Calculated properties

compound	functional	interband part of Im ε(ω) at a photon energy of 3 eV	interband part of Im ε(ω) at a photon energy of 5 eV
B2 TiTc	DFT-r2SCAN	31	18